Calculations on tetragonal TaPd [P4/nmm, no. 129] with WC yield a density of states within about 0.2 eV of the Fermi level of 0.573 states/eV per atom and a mean Fermi velocity of 4.636 10⁵ m/s.
With r2SCAN, we obtain for the (011) surface of Sn2(AsO4)(PO4)(OH)2·2H2O [P1] (remark: may be polar) a surface energy of 0.56 J/m².